We ran r2SCAN on orthorhombic Mg5Sn2 (Ibam) and found that its DOS at the Fermi level (SOC included) is 0.36 per eV per atom.
We ran r²SCAN + spin-orbit coupling on tetragonal MnFe3Co4 (P4/mmm) and found that its magnetic polarization J (spin only) is 2.39 T.
When monoclinic RbMgMnCl5 (C2/c) is calculated with r²SCAN+U+rVV10, the energy above the hull (EAH) is 55 meV/atom and the theoretical density is 2.65 g cm⁻³.
When brownmillerite Sr2In2O5 (Ima2) (+1.6% uniaxial strain along [100], other dimensions held) is calculated with PBEsol, the wavenumber of the lowest-lying optical phonon at the Brillouin zone centre (negative if imaginary) is 35.28 1/cm.
We ran r2SCAN on orthorhombic Ag2Au6Sb (Cmmm) and found that its bare Drude plasma energy is 6.15 eV, its minimum unscreened ħω_p over polarizations is 5.16 eV, its localised surface plasmon Q factor (−ε_1/ε_2) for 633 nm light is 1.7, its absorptance averaged over the solar spectrum in the opaque limit is 22 %, its luminous transmittance T_lum for a 10 nm thin film is 33 % and its width of the energy range where the principal components of Re ε differ in sign is 0.00 eV.
We ran r2SCAN on tetragonal CoNi2Cu (P4/mmm) and found that its occupation n_3d per Co atom is 7.7, its normalized first moment of the occupied Co 3d projected density of states about E_F is -3.07 eV, its occupation n_3d per Ni atom is 8.9, its normalized first moment of the occupied Ni 3d projected density of states about E_F is -2.12 eV, its occupation n_3d per Cu atom is 9.8 and its normalized first moment of the occupied Cu 3d projected density of states about E_F is -3.00 eV.
We ran r²SCAN+rVV10 on LiCuUTe3 (P21/m) and found that its normalized first moment of the occupied Te 5s projected density of states about E_F is -11.18 eV, its occupation n_5p per Te atom is 4.5 and its normalized first moment of the occupied Te 5p projected density of states about E_F is -2.74 eV.
We ran r2SCAN on cubic TiIrP (F-43m) and found that its formation energy from the elements is -1.06 eV/atom.
We ran r²SCAN+rVV10 on amorphous Sb37Te54Se9 (remark: a learned potential made the glass) and found that its density (d) is 5.792 g cm⁻³, its E is 21.046 GPa, its mean coordination number is 2.653, its mean bond distance is 2.870 Å and its formation energy per atom is -0.025 eV/atom.
We ran r2SCAN on orthorhombic TlSn2SbO8 (Cmmm) and found that its electron band mass is 0.18 m_0.
We ran HSE06 on TiTa2W3 (P2/m) and found that its V/N is 16.5 A^3/atom.
We ran r²SCAN+SOC on Mg3Cu2Sn (P4/mmm) and found that its D(E) averaged from about 0.2 eV below to about 0.2 eV above E_F is 0.296 states/eV per atom.
We ran r²SCAN+rVV10 on KTlCeBr6 (P42nm) and found that its d_NN(Ce–Br) is 2.79 Å, its d_NN(K–Br) is 3.19 Å and its d_NN(Tl–Br) is 3.19 Å.
We ran r2SCAN on monoclinic Ba3Mg2Zn4 (C2/m) and found that its plasma energy is 2.91 eV, its rms band velocity at the Fermi level is 3.83 ×10⁵ m/s, its ρ_0λ product is 25.0 ×10⁻¹⁶ Ω m², its lowest free-carrier plasma energy is 2.08 eV, its plasma frequency along the direction where it is highest is 3.78 eV and its resistivity–mean free path product along the best axis is 15.7 ×10⁻¹⁶ Ω m².
When cubic Sr2Mg6IrPt (Fm-3m) is calculated with r2SCAN, the main component V_zz of the EFG tensor at Sr is 0.00 ×10²¹ V/m², the main component V_zz of the EFG tensor at Mg is -4.00 ×10²¹ V/m², the asymmetry parameter of the electric field gradient at Mg is 0.00, the Mg quadrupolar coupling magnitude is 19.2 MHz, the highest Mg NQR frequency is 5.77 MHz and the main component V_zz of the EFG tensor at Ir is 0.00 ×10²¹ V/m².
When hexagonal Zr6MnTe2 (P-62m) is calculated with r2SCAN, the formation energy from the elements is -0.55 eV/atom.